- BaAu11Ge (C2/m): DFT-r2SCAN perceptual lightness L* 83, CIE a* 2, colour coordinate b* 11, colour coordinate C* (CIELAB) 11
- ScZrAu2Ga2 (P-6m2): DFT-r2SCAN perceptual lightness L* 77, CIE a* 1, colour coordinate b* 5, colour coordinate C* (CIELAB) 5